1. defect chalcopyrite cadmium indium telluride (I-4): r²SCAN, averaged at 300 K average effective mass of holes 0.51 m0
2. Mn3IrC (Pm-3m), double counting: fixed, kelvin: 600: PBEsol+DMFT at 600 K with a fixed double counting, paramagnetic DMFT bandgap Eg in the PM phase 0.0 eV, largest long-lived local moment of the paramagnet along a single axis from dynamical mean-field theory 2.6 μB, largest unscreened (instantaneous) local moment along one axis within DMFT 3.01 μB
3. B3N3H2 (Pm): HSE06+D3 magnetization M 0.00 μ_B/atom
4. LaNb2N4 (C2/m): DFT-r2SCAN computed energy gap 0.00 eV
5. Mg2CoMoO6 (R3): r²SCAN+U ρ_calc 4.71 g cm⁻³, energy relative to the most stable decomposition products 50 meV/atom
6. lithium dimolybdate (Li2Mo2O7) (C2): DFT-HSE06 computed energy gap 5.47 eV
7. Mg3P2 (P-3m1): SCAN computed lowest direct bandgap 2.512 eV [observed: Mg3P2 (Ia-3): band gap 1.6 eV (approximate value)]
8. V2MoO8 (Cmm2): DFT-HSE06 computed smallest direct band-gap energy Eg,dir 2.62 eV
9. Rb7Ba2Ni (C2/m): DFT-r2SCAN ρ_calc 1.99 g cm⁻³, energy relative to the most stable decomposition products 40 meV/atom, cohesive energy per atom 1.36 eV atom⁻¹, total DOS at the Fermi energy 0.75 per eV per atom
10. BaTh2Pd3P3 (P-6m2): DFT-r2SCAN energy relative to the most stable decomposition products -15 meV/atom
11. KBaCo2O4 (P2_1): r²SCAN+U magnetization M 0.12 μ_B/atom
12. CrO(SO4) (P-1): r²SCAN+rVV10 (remark: the magnetic order is undecided) magnetization M 0.29 μ_B/atom